{"compound": "YAgOTe", "space_group": "#129", "method": "r2SCAN", "absolute value of eQV_zz/h at the oxygen nucleus [MHz]": 0.034, "highest nuclear quadrupole resonance frequency of oxygen [MHz]": 0.010, "principal EFG component Vzz at the Te site [×10²¹ V/m²]": 25.4, "tellurium electric field gradient (EFG) asymmetry parameter": 0.00}